Simulation summary

Pt7Ni5 (P2/m), neutral Ni vacancy (next to 6 Ni and 6 Pt), 24-atom cell, Pt-rich by PBEsol (remark: doubtful: it relaxed to a cell whose proportions differ from the given one's by over 8%) => defect formation energy 1.36 eV
MgPd4Zn2Ga (P4/mmm), neutral missing Zn atom (v(Zn)) (next to 4 Ga and 8 Pd), 32-atom cell, from the pure elements by r2SCAN => defect formation energy 1.03 eV
SrRhF6 (R-3m), neutral H interstitial, 24-atom cell, from the pure elements by r2SCAN (remark: doubtful: the reference from which the result counts may be unsound) => defect formation energy -0.70 eV
perovskite SrIrO3 (Pnma), neutral missing Ir atom (v(Ir)), Ir-rich by r2SCAN => defect formation energy 0.31 eV
ordered Mg0.2Zn0.8S0.6Te0.4 (Cm), neutral missing Te atom (v(Te)) (next to 1 Mg and 3 Zn), 30-atom cell, from the pure elements by r2SCAN+D3(BJ)-ATM => defect formation energy 2.86 eV
Y3GaN (Pm-3m), neutral missing N atom (v(N)), N-rich by r2SCAN => defect formation energy 5.11 eV
La3Zn8In3 (C2/m), neutral O in an interstitial position (O(i)), 28-atom cell, from the pure elements by r2SCAN+D3(BJ) (remark: doubtful: it includes the strain energy of another functional's geometry) => defect formation energy -3.16 eV
NbMo3C2N2 (P-6m2), neutral C vacancy, 32-atom cell, from the pure elements by PBEsol => defect formation energy 1.88 eV